formula	space group	theory	result
Bi$_{2}$InSbTe$_{6}$	Cm, monoclinic	PET-OMat-S+D3(BJ) (machine-learned potential)	cell volume (20 atoms) 647.0 Å³; volume per atom 32.35 Å³
BaAs	P4$_{1}$2$_{1}$2, tetragonal	DFT (PBE)	cell volume 608.8 Å³; number of atoms in the cell 16; volume per atom 38.05 Å³